r²SCAN gives AgGaCr4S8 (F-43m, no. 216) a net magnetic moment μ of 0.0 μ_B/atom.
BEEF-vdW predicts that tetragonal ADA (NH6AsO4) has a calculated bandgap energy of 4.3 eV.
r2SCAN with HSE06 band edges gives interstitial H in Li3P7 (P212121) (remark: further charges may be stable) a (−1/+1) CTL above the VBM of 1.36 eV and a (−1/+1) CTL below the CBM of 1.18 eV.
r2SCAN with HSE06's shift gives amorphous Al45W32Hf23 oxide (remark: a learned potential made the glass) a calculated Tauc gap energy ET of 4.261 eV and a refractive index (633 nm) of 1.864.
r²SCAN gives NaMn4B4 (P42/n) a calculated bandgap energy of 0.0 eV.
r2SCAN+rVV10 gives Bi4HgSeS6 (C2/m, no. 12) a me* (DOS) of 0.32 m0, an effective conduction band density of states (300 K) of 4.6e+18 cm⁻³, a gap to the next-higher conduction band of 0.50 eV, an effective mass (holes) of 0.51 m0, a m*_DOS,h of 0.89 m0 and a NV (300 K) of 2.1e+19 cm⁻³.
r²SCAN gives amorphous Zr–W alloy (62 at.% Zr and 38 at.% W) (remark: a learned potential made the glass; this method failed its lab check) a total thermal conductivity κ_tot at 600 K of 11.1 W/m·K.
LDA predicts that La2Zn2AsSbO2 (P4mm) has an incompressibility of 77 GPa.
r²SCAN gives BiRu3O6 (R3, no. 146) a lattice parameter a of 5.535 Å and a c of 13.00 Å.
r2SCAN+rVV10 predicts that a bilayer of BiI3 has a separation work of 0.184 J/m^2, a tangential interface stiffness (Kt) of 9.2 GPa/nm and an interlayer gap between outermost atomic planes of 3.368 Å.
PET-OMat-S (machine-learned potential) predicts that InAl4N2P3 (R3m, no. 160) (remark: without LO-TO splitting) has a highest-frequency Γ mode without LO–TO splitting of 708 cm⁻¹.
r²SCAN gives the (001) surface of GdTl (P4/mmm) (ending in half a plane of Gd over Tl) a sphere-integrated magnetisation of the outermost gadolinium atoms of 7.39 μB.
HSE06 gives La2MgNiO6 (R-3, no. 148) a calculated min. direct gap of 3.04 eV, a crystal density of 6.71 g/cm³ and a signed distance to the hull of all other phases (positive above) of 25 meV atom⁻¹.
r²SCAN predicts that LaMgCuP2 (P3m1, no. 156) (at 300 K) has an ω at 50% κph accumulation (100 nm grains) of 73 cm⁻¹ and an ω at 90% κph accumulation (100 nm grains) of 238 cm⁻¹.
r2SCAN+U predicts that Cu2MnGeO4 (C222, no. 21) has a cell volume per atom of 15 A^3/atom.
r²SCAN gives MgHf2Ga2 (P4/mbm, no. 127) (remark: metallic, and in good metals electrons carry most of the heat) a K/G of 1.56, a vl of 4.73 km/s, a transverse elastic wave velocity vt of 2.78 km/s, a mean sound speed of 3.09 km/s, a Debye temp. of 346 K and a κph,min of 0.81 W/m·K.